Ir3Pb7 (Im-3m) was studied in SevenNet-l3i5 (machine-learned potential), where its unit-cell volume equals 982.7 Å³ and its number of formula units Z equals 4.
Tl5InO4 (C2/m) was studied in r2SCAN+rVV10, where its conventional cell volume (20 atoms) equals 398.0 Å³.
Within GGA-PBE, tantalum niobium nitride (TaNbN<sub>2</sub>) (Imm2) is found to have a cell volume of 87.21 Å³ and a number of formula units Z of 2.
iron boride (Fe<sub>2</sub>B) (Fddd) was studied in r2SCAN meta-GGA, where its cell volume V (Z = 16) equals 440.2 Å³ and its volume per atom equals 9.170 Å³.
Hg<sub>2</sub>MgSeTe<sub>2</sub> (Imm2) was studied in PET-OMat-S (machine-learned potential), where its unit cell volume equals 403.7 Å³, its number of formula units Z equals 2 and its volume per atom equals 33.64 Å³.
Within r2SCAN meta-GGA, cerium palladium arsenide (CePdAs) (P6<sub>3</sub>/mmc) is found to have a cell volume V (6 atoms) of 130.7 Å³.
lithium iron oxide (LiFe<sub>3</sub>O<sub>6</sub>) (P-31m) was studied in r2SCAN+U, where its unit cell volume equals 114.1 Å³ and its number of formula units Z equals 1.
ε-InSe was studied in CHGNet 0.3.0+D3(BJ) (machine-learned potential), where its unit-cell volume (8 atoms) equals 232.8 Å³ and its volume per atom equals 29.10 Å³.
Within GGA-PBEsol, Ca<sub>2</sub>Mg<sub>2</sub>SiGe (Cm) is found to have a conventional cell volume of 1081 Å³ and a number of atoms in the cell of 48.
Within r2SCAN meta-GGA, intermetallic Nb<sub>3</sub>WMo<sub>3</sub> (R3m) is found to have a conventional cell volume (hexagonal axes, 21 atoms) of 359.4 Å³.
Al<sub>7</sub>As<sub>4</sub>Sb<sub>3</sub> (R3m) was studied in PET-OMat-S+D3(BJ) (machine-learned potential), where its unit cell volume (hexagonal axes) equals 1067 Å³ and its number of atoms in the cell equals 42.
Within GGA-PBE, copper magnesium tin sulfide (Cu<sub>2</sub>MgSnS<sub>4</sub>) (P-3m1) is found to have a conventional cell volume of 186.6 Å³ and a number of formula units Z of 1.
iron cobalt silicide (Fe<sub>2</sub>Co<sub>3</sub>Si<sub>3</sub>) (Amm2) was studied in DFT-LDA, where its unit cell volume equals 160.7 Å³, its number of formula units Z equals 2 and its volume per atom equals 10.04 Å³.
strontium palladium oxide (SrPdO<sub>3</sub>) (P6<sub>3</sub>/mmc) was studied in PET-MAD-S 1.6 (machine-learned potential), where its cell volume V equals 134.3 Å³ and its number of atoms in the cell equals 10.
rubidium magnesium calcium fluoride (Rb<sub>2</sub>MgCaF<sub>6</sub>) (Fm-3m) was studied in TPSSh, where its unit cell volume equals 624.3 Å³ and its number of atoms in the cell equals 40.
Within GGA-PBEsol, sodium lithium antimonide (Na<sub>2</sub>LiSb) (P6<sub>3</sub>/mmc) is found to have a cell volume (8 atoms) of 203.0 Å³.